Calculated properties

formula  space group  functional  result
Sr3Sc(BO3)3  R-3  r2SCAN  volume of the unit cell (hexagonal axes) 1169 Å³; number of formula units Z 6
SrPdAs2  Cmcm, No. 63  r2SCAN  volume of the unit cell 354.1 Å³; number of formula units Z 4
rock-salt BaO  Fm-3m, No. 225  MACE-MPA-0 (machine-learned potential)  volume of the unit cell (Z = 4) 174.8 Å³; volume per atom 21.84 Å³
Ni3Ru5Ge2Si2  Pm  MACE-MPA-0 (machine-learned potential)  volume of the unit cell (12 atoms) 153.0 Å³
In2GaN3  Cmc21, No. 36  PBE  volume of the unit cell (24 atoms) 347.6 Å³; volume per atom 14.48 Å³
sulvanite Cu3NbTe4  P-43m, No. 215  r2SCANh  volume of the unit cell (Z = 1) 213.1 Å³
Na4IrGe  P4/nmm, No. 129  r2SCAN  volume of the unit cell 344.9 Å³; number of formula units Z 2
Nb2S5  C2, No. 5  MACE-MPA-0 (machine-learned potential)  volume of the unit cell 378.1 Å³; number of formula units Z 2; volume per atom 27.01 Å³
Mg2CdHgTe4  I-4, No. 82  SevenNet-0 (machine-learned potential)  volume of the unit cell 569.2 Å³; number of atoms in the cell 16
LuAgSn2  P4/mmm, No. 123  r2SCAN  volume of the unit cell 90.60 Å³; number of atoms in the cell 4
PdFe  P4/mmm, No. 123  PBEsol  volume of the unit cell 78.33 Å³; number of atoms in the cell 6; volume per atom 13.06 Å³
TiHfSb  I4mm, No. 107  HSE06  volume of the unit cell (Z = 2) 119.4 Å³